When AlMnSi2 (space group Cmmm, #65) is calculated with DFT-r2SCAN, the unit cell volume is 117.8 Å³ and the number of formula units Z is 2.
We ran DFT-PBE on Al4TeSeS2 (space group Pm, #6) and found that its unit cell volume is 216.7 Å³ and its number of atoms in the cell is 8.
When Ga2InAlO6 (space group R3, #146) is calculated with MACE-MPA-0 (machine-learned potential), the unit cell volume (hexagonal axes) is 312.1 Å³ and the number of formula units Z is 3.
We ran DFT-PBEsol on LiNa3I4 (space group P-43m, #215) and found that its unit cell volume (8 atoms) is 325.1 Å³ and its volume per atom is 40.64 Å³.